{"compound": "rhombohedral KLa₃GeS₃", "space_group": "R3m, no. 160", "method": "r2SCAN+rVV10", "volume of the unit cell (hexagonal axes) [Å³]": 686.4, "number of atoms in the cell": 24}
{"compound": "ZrAg4", "space_group": "C2/m", "method": "vdW-DF3-opt2", "volume of the unit cell [Å³]": 180.0, "number of formula units Z": 2}
{"compound": "perovskite NaOsO₃", "method": "r2SCAN meta-GGA", "volume of the unit cell [Å³]": 214.9, "number of atoms in the cell": 20, "volume per atom [Å³]": 10.74}
{"compound": "Cs2Sn3Se7", "space_group": "P1", "method": "r2SCAN+rVV10", "volume of the unit cell (12 atoms) [Å³]": 405.4}
{"compound": "MoSnS4", "space_group": "Cmmm", "method": "PET-OMat-S (machine-learned potential)", "volume of the unit cell [Å³]": 262.1, "number of formula units Z": 2}
{"compound": "PtS", "space_group": "P42/mmc", "method": "r2SCAN meta-GGA", "volume of the unit cell (Z = 2) [Å³]": 74.72}
{"compound": "CaMg3Ge8O20", "space_group": "Pm", "method": "DFT (PBEsol)", "volume of the unit cell [Å³]": 330.6, "number of atoms in the cell": 32}
{"compound": "monoclinic cupric oxide (CuO)", "space_group": "Cc, no. 9", "method": "r2SCAN+U", "volume of the unit cell [Å³]": 321.0, "number of atoms in the cell": 32, "volume per atom [Å³]": 10.03}